Simulation summary

When monoclinic As3Cu2PY2Zn2 (Cm, monoclinic) is calculated with PET-MAD-S 1.6 (machine-learned potential), the unit cell volume is 380.0 Å³ and the number of formula units Z is 2. When monoclinic Ag2Cu2Ni3 (C2/m, monoclinic) is calculated with DFT-PBEsol, the unit cell volume is 174.8 Å³ and the number of atoms in the cell is 14. When tetragonal Mg3NiO4Sr4 (P-4m2, tetragonal) is calculated with r²SCAN+rVV10, the unit cell volume (12 atoms) is 213.4 Å³ and the volume per atom is 17.78 Å³. When rhombohedral CLi4SrTe (R3m, rhombohedral) is calculated with rSCAN, the cell volume (hexagonal axes) is 381.2 Å³, the number of atoms in the cell is 21 and the volume per atom is 18.15 Å³. When Sc2WB6 (P6/mmm) is calculated with DFT-r2SCAN, the cell volume is 83.43 Å³ and the number of atoms in the cell is 9. When 1T-TiSe2 (P-3m1) is calculated with rVV10, the unit-cell volume (3 atoms) is 67.30 Å³. We ran MACE-MPA-0 (machine-learned potential) on tetragonal BaGe2Ni2 (I4/mmm, tetragonal) and found that its volume of the unit cell is 208.2 Å³, its number of atoms in the cell is 10 and its volume per atom is 20.82 Å³. We ran DFT-PBE on cubic Hf2LaNaO6 (Fm-3m, cubic) and found that its conventional cell volume is 553.9 Å³ and its number of formula units Z is 4.